Formula	Space group	Method	Result
Hf2Pt3Cu	P4mm, No. 99	r²SCAN	unit cell volume 99.54 Å³; number of atoms in the cell 6
ScCr5	C2/m, No. 12	HSE	unit cell volume 150.3 Å³; number of formula units Z 2
Rb2Pt	P63/mmc	r2SCAN+rVV10	unit cell volume (6 atoms) 193.5 Å³
ScCrTeO6	P321, No. 150	r2SCAN+U	unit cell volume 301.3 Å³; number of atoms in the cell 27; volume per atom 11.16 Å³
Cd5HgS4Te2	P1	GGA-PBEsol	unit cell volume (12 atoms) 331.5 Å³
Cs3Rb3ZnHg2Te3	Imm2, No. 44	r²SCAN	unit cell volume 1029 Å³; number of formula units Z 2; volume per atom 42.88 Å³
ZnRh2SiS6	Imm2, No. 44	r2SCAN+rVV10	unit cell volume 1408 Å³; number of formula units Z 8; volume per atom 17.60 Å³
CoCuSi2	Pmn21, No. 31	GGA-PBE	unit cell volume (Z = 2) 100.5 Å³
Na3Ag3As2	R-3m, No. 166	r²SCAN	unit cell volume (hexagonal axes) 556.6 Å³; number of formula units Z 3
Sc2CAs	P63/mmc, No. 194	rev-vdW-DF2	unit cell volume 129.5 Å³; number of formula units Z 2; volume per atom 16.19 Å³
infinite-layer CaCuO2	-	r²SCAN	unit cell volume (4 atoms) 46.49 Å³
NbV5C4	P4/m, No. 83	PET-MAD-S 1.6 (machine-learned potential)	unit cell volume 97.40 Å³; number of formula units Z 1
CuPN2	R-3m, No. 166	r2SCANh	unit cell volume (hexagonal axes, 12 atoms) 106.4 Å³; volume per atom 8.870 Å³
In3AsSb2	P3m1, No. 156	GGA-PBEsol	unit cell volume 194.9 Å³; number of atoms in the cell 6
YRu2P2	I4/mmm	GGA-PBE	unit cell volume 157.3 Å³; number of formula units Z 2; volume per atom 15.73 Å³
AgCuAl4	Cmme, No. 67	PET-MAD-S 1.6 (machine-learned potential)	unit cell volume (24 atoms) 382.7 Å³